Computed values

Cs2Te in Pnma | HSE06+D3 | cell volume: 550.3 Å³ | number of atoms in the cell: 12
Sc3Mg3CuGe2 in P-62m | DFT (r2SCAN) | cell volume: 170.5 Å³ | number of atoms in the cell: 9 | volume per atom: 18.94 Å³
Sr2ScTaO6 in No. 38 | SevenNet-l3i5 (machine-learned potential) | cell volume (Z = 2): 274.4 Å³ | volume per atom: 13.72 Å³
Zr3TiSe8 in No. 166 | HSE06+D3 | cell volume (hexagonal axes): 931.9 Å³ | number of formula units Z: 3 | volume per atom: 25.89 Å³
MoNi5 in No. 65 | DFT (r2SCAN) | cell volume (Z = 2): 134.4 Å³
TiP-type HfAs in P63/mmc | DFT (r2SCAN) | cell volume: 157.6 Å³ | number of formula units Z: 4 | volume per atom: 19.70 Å³
A15 Cr3Ga | DFT (r2SCAN) | cell volume: 114.7 Å³ | number of atoms in the cell: 8
La3Au3Bi4 in No. 220 | r2SCAN+rVV10 | cell volume (40 atoms): 1104 Å³